Computed values

* Sr2NiPt3Si4 [P-4m2]: r²SCAN+rVV10 cell volume V (Z = 1) 177.2 Å³, volume per atom 17.72 Å³
* K₂ZrTeO₆ [Fm-3m]: r²SCAN+rVV10 cell volume V 516.0 Å³, number of formula units Z 4
* ordered Zn₀.₇₅Cd₀.₂₅S₀.₂₅Se₀.₅Te₀.₂₅ [P1]: PBEsol cell volume V 193.1 Å³, number of atoms in the cell 8, volume per atom 24.14 Å³
* La₄BiCl₅ [C2/m]: r²SCAN+rVV10 cell volume V (20 atoms) 611.6 Å³, volume per atom 30.58 Å³
* LiGeBO₄ [I-4]: r2SCAN cell volume V 140.0 Å³, number of formula units Z 2
* H3SeBr [R3m]: PBEsol+D3 (remark: doubtful: it relaxed to a cell whose proportions differ from the given one's by over 8%) cell volume V (hexagonal axes, 15 atoms) 222.0 Å³
* CdGeN₂ [R3m]: PBE cell volume V (hexagonal axes, Z = 3) 172.1 Å³
* ordered In₀.₅Al₀.₅Sb [P-4m2]: HISS+SOC cell volume V 252.5 Å³, number of atoms in the cell 8, volume per atom 31.57 Å³